PrFeGe2O7 (space group #14); r2SCAN+U; energy of formation -2.3 eV per atom
TiReS3Se (space group #160); rVV10; energy of formation -0.8 eV per atom
MgCd2ZnTe4 (space group #160); SG4 (remark: doubtful: it includes the strain energy of another functional's geometry); energy of formation -0.4 eV per atom
Mn2Pd4InSb (space group R-3m); r2SCAN meta-GGA; energy of formation -0.5 eV per atom
PdNi7 (space group #187); r2SCAN meta-GGA; energy of formation 0.1 eV per atom
Zn6SeTe5 (space group #115); DFT (PBEsol); energy of formation -0.4 eV per atom
Sr2ZnGa3Al4 (space group #115); r2SCAN+SOC; energy of formation -0.4 eV per atom
Ni2Zn2H (space group #64); r2SCAN meta-GGA; energy of formation -0.1 eV per atom
Cu2CdSnTe4 (space group #39); DFT-LDA (remark: doubtful: it includes the strain energy of another functional's geometry); energy of formation -0.1 eV per atom
LiZn2AlO4 (space group #121); AM05 (remark: doubtful: it includes the strain energy of another functional's geometry); energy of formation -2.0 eV per atom
CsCrSnF6 (space group Cm); r2SCAN+U; energy of formation -2.9 eV per atom
PtHfIrO6 (space group #14); r2SCAN meta-GGA; energy of formation -1.8 eV per atom
InGa3P2Sb2 (space group #6); AM05 (remark: doubtful: it includes the strain energy of another functional's geometry); energy of formation -0.1 eV per atom
Li4AlSbO6 (space group #5); r2SCAN meta-GGA; energy of formation -2.3 eV per atom
La3Cd2Sn2 (space group #71); AM05; energy of formation -0.6 eV per atom
Y2Co3RuSi4 (space group #115); PET-OMat-S (machine-learned potential); energy of formation -0.8 eV per atom